DFT (r2SCAN) gives neutral V_O in NpTi2O6 (space group C2/m, monoclinic) a net moment change per monovacancy (ΔM_vac) of 1.97 μB.

r²SCAN+rVV10 predicts that the single-layer SnSe/Pt (111) interface (remark: the sheet didn't stay whole) has a work of separation without relaxation of 1.894 J/m², an equilibrium interlayer distance d_eq of 2.314 Å, a contact work function of 5.857 eV and a vacuum level with the sheet relative to that without it of -1.627 eV.